Simulation summary

We ran r²SCAN on LaFeRhGe2 (space group I-4m2, tetragonal) and found that its ΘCW is -467 K. We ran r2SCAN+U on Ag2NiPdF6 (space group P-1) and found that its ΘCW is 8.4 K.